hexagonal CoWN2 (space group P6_3/mmc, #194)
functional: the learned potential PET-OMATPES, at its own relaxed structure and not DFT's
MLIP-relaxed volume: 11.27 Å³/atom
MLFF-predicted E_form after MLFF relaxation: -0.166 eV/atom
machine-learned force field energy above the hull of competing phases at MLFF-optimised geometries: 147 meV atom⁻¹

cubic VSi (space group P2_13, #198)
functional: the learned potential PET-OMATPES, at its own relaxed structure and not DFT's
MLIP-relaxed volume: 13.15 Å³/atom
MLFF-predicted E_form after MLFF relaxation: -0.425 eV/atom
machine-learned force field energy above the hull of competing phases at MLFF-optimised geometries: 125 meV atom⁻¹